Simulation summary

We ran r²SCAN+rVV10 on the (001) surface of Nb3Se5Cl7 (P21/m, no. 11) (top layer Se, then Nb, 2 Cl, 2 Cl and Cl) and found that its mean tensile surface stress (τ11 + τ22)/2 is 0.2 N/m.

We ran r²SCAN on the (10-11) surface of Al6C3N2 (R-3m, no. 166) (top layer Al, then N) and found that its mean tensile surface stress (τ11 + τ22)/2 is 0.4 N/m.

When the (110) surface of Co2VSi (Fm-3m) (ending in Co2VSi over Co2VSi) is calculated with r²SCAN, the mean tensile surface stress (τ11 + τ22)/2 is 3.7 N/m.

When the (100) surface of Ag2SnTe2S (Cmc21, no. 36) (top layer Te, then Ag) is calculated with r²SCAN+rVV10, the mean tensile surface stress (τ11 + τ22)/2 is 0.2 N/m.

We ran r²SCAN+rVV10 on the (11-1) surface of Rb2C6O4Br2·2H2O (P21/c, no. 14) (top layer Br (out of BrH), then half a layer of Rb2O2, H (out of BrH) and OH) and found that its mean tensile surface stress (τ11 + τ22)/2 is -0.2 N/m.

When the (10-11) surface of CaBe2As2 (calcium beryllium arsenide) (P-3m1, no. 164) (top layer Be, then As) is calculated with r²SCAN, the mean tensile surface stress (τ11 + τ22)/2 is 0.6 N/m.

When the (001) surface of NbCuGa2 intermetallic (P4/mmm, no. 123) (top layer half a layer of Ga, then NbCu) is calculated with r²SCAN, the mean tensile surface stress (τ11 + τ22)/2 is 1.4 N/m.

We ran r²SCAN on the (100) surface of iron dinitride (Pnnm, no. 58) (top layer N, then Fe) and found that its mean tensile surface stress (τ11 + τ22)/2 is -0.7 N/m.

When the (110) surface of Y3HfN4 (Cmmm) (ending in half a plane of Y over 2 N) is calculated with r²SCAN, the mean tensile surface stress (τ11 + τ22)/2 is 0.3 N/m.

When the (110) surface of TbCr4Al8 intermetallic (I4/mmm, no. 139) (top layer half a layer of Cr, then 2 Al) is calculated with r²SCAN, the mean tensile surface stress (τ11 + τ22)/2 is 1.3 N/m.

We ran r²SCAN+U on the (001) surface of Ti8O15 (titanium oxide) (P-1, no. 2) (top layer O, then Ti2O) and found that its mean tensile surface stress (τ11 + τ22)/2 is 1.5 N/m.

When the (100) surface of arsenopyrite (iron arsenic sulfide) (top layer S, then Fe) is calculated with r²SCAN, the mean tensile surface stress (τ11 + τ22)/2 is -0.9 N/m.

We ran r²SCAN on the (110) surface of Fe4Ir intermetallic (I4/m, no. 87) (top layer Fe, then Fe and Ir) and found that its mean tensile surface stress (τ11 + τ22)/2 is 1.7 N/m.

We ran r²SCAN on the (010) surface of LaPtO3 (lanthanum platinum oxide) (Pbcm, no. 57) (top layer LaO2, then Pt) and found that its mean tensile surface stress (τ11 + τ22)/2 is 1.5 N/m.

We ran r²SCAN on the (010) surface of TiNbO4 (Cm) (ending in O over 2 O) and found that its mean tensile surface stress (τ11 + τ22)/2 is 0.8 N/m.

When the (001) surface of Zn2InGa2 (I4/mmm) (ending in half a plane of In over Zn) is calculated with r²SCAN, the mean tensile surface stress (τ11 + τ22)/2 is 1.0 N/m.